- Li2In2SiS6 (Cc), 600 K: r2SCAN meta-GGA ω at 50% κph accumulation (100 nm grains) 34 cm-1, ω at 90% κph accumulation (100 nm grains) 86 cm-1
- FeV2Se4 (Cm), at 300 K: r2SCAN meta-GGA ω at 50% κph accumulation (100 nm grains) 63 cm-1, ω at 90% κph accumulation (100 nm grains) 151 cm-1
- bismuth gold oxide BiAu3O6 (C2/m), 300 K: r2SCAN meta-GGA ω at 50% κph accumulation (100 nm grains) 62 cm-1, ω at 90% κph accumulation (100 nm grains) 268 cm-1
- Cu2MoSe4 (P-42m), at 300 K: r²SCAN+rVV10 ω at 50% κph accumulation (100 nm grains) 48 cm-1, ω at 90% κph accumulation (100 nm grains) 100 cm-1
- magnesium cobalt tin oxide MgCoSnO4 (Imma), 300 K: r²SCAN+U ω at 50% κph accumulation (100 nm grains) 93 cm-1, ω at 90% κph accumulation (100 nm grains) 262 cm-1
- Zn2CoO4 (P4122), at 600 K: r²SCAN+U ω at 50% κph accumulation (100 nm grains) 68 cm-1, ω at 90% κph accumulation (100 nm grains) 150 cm-1
- rubidium terbium zinc telluride RbTbZnTe3 (Cmcm), 300 K: r²SCAN+rVV10 ω at 50% κph accumulation (100 nm grains) 36 cm-1, ω at 90% κph accumulation (100 nm grains) 89 cm-1
- yttrium palladium oxide Y2PdO4 (Pbca), 600 K: r2SCAN meta-GGA ω at 50% κph accumulation (100 nm grains) 95 cm-1, ω at 90% κph accumulation (100 nm grains) 388 cm-1
- CaMn3O(PO4)3 (P21/m), at 300 K: r²SCAN+U ω at 50% κph accumulation (100 nm grains) 103 cm-1, ω at 90% κph accumulation (100 nm grains) 388 cm-1
- thallium niobium bromide Tl2Nb3Br9 (C2/m), 300 K: r²SCAN+rVV10 ω at 50% κph accumulation (100 nm grains) 17 cm-1, ω at 90% κph accumulation (100 nm grains) 46 cm-1
- cotunnite-type SrH2 (Pnma), 300 K: r2SCAN meta-GGA ω at 50% κph accumulation (100 nm grains) 95 cm-1, ω at 90% κph accumulation (100 nm grains) 140 cm-1
- ScTiSbO6 (P-31c), 600 K: r2SCAN meta-GGA ω at 50% κph accumulation (100 nm grains) 86 cm-1, ω at 90% κph accumulation (100 nm grains) 279 cm-1
- Ca3AsN (Pnma), at 300 K: r2SCAN meta-GGA ω at 50% κph accumulation (100 nm grains) 145 cm-1, ω at 90% κph accumulation (100 nm grains) 396 cm-1
- GdYScSbO7 (Imma), 300 K: r2SCAN meta-GGA ω at 50% κph accumulation (100 nm grains) 85 cm-1, ω at 90% κph accumulation (100 nm grains) 410 cm-1
- BaSrSn (Pnma), at 600 K: r2SCAN meta-GGA ω at 50% κph accumulation (100 nm grains) 34 cm-1, ω at 90% κph accumulation (100 nm grains) 82 cm-1
- cadmium zinc tin arsenide CdZnSn2As4 (I-4), 600 K: r²SCAN+rVV10 ω at 50% κph accumulation (100 nm grains) 42 cm-1, ω at 90% κph accumulation (100 nm grains) 104 cm-1
- potassium niobium sulfide KNbS2 (P63/mmc), 300 K: r2SCAN meta-GGA ω at 50% κph accumulation (100 nm grains) 108 cm-1, ω at 90% κph accumulation (100 nm grains) 176 cm-1
- Be3Mn4Si3O12Se (P-43n), 600 K: r²SCAN+U ω at 50% κph accumulation (100 nm grains) 65 cm-1, ω at 90% κph accumulation (100 nm grains) 200 cm-1
- GdSI (Pmmn), at 600 K: r²SCAN+rVV10 ω at 50% κph accumulation (100 nm grains) 65 cm-1, ω at 90% κph accumulation (100 nm grains) 267 cm-1
- ZrNF (P21/c), at 600 K: r2SCAN meta-GGA ω at 50% κph accumulation (100 nm grains) 141 cm-1, ω at 90% κph accumulation (100 nm grains) 588 cm-1
- yttrium tin telluride Y4SnTe4 (C2/m), 600 K: r²SCAN+rVV10 ω at 50% κph accumulation (100 nm grains) 50 cm-1, ω at 90% κph accumulation (100 nm grains) 115 cm-1
- gadolinium hafnium oxide Gd2HfO5 (Cmcm), 600 K: r2SCAN meta-GGA ω at 50% κph accumulation (100 nm grains) 71 cm-1, ω at 90% κph accumulation (100 nm grains) 229 cm-1
- monoclinic BaCO3, 300 K: r2SCAN meta-GGA ω at 50% κph accumulation (100 nm grains) 56 cm-1
- IrSe2F (C2/m), 600 K: r2SCAN meta-GGA ω at 50% κph accumulation (100 nm grains) 66 cm-1, ω at 90% κph accumulation (100 nm grains) 131 cm-1